Calculated properties

r2SCAN+SOC run on Ti2ZnGe3 [Amm2], +1% biaxial strain in the (100) plane finished: volume = 15.9 Å³/atom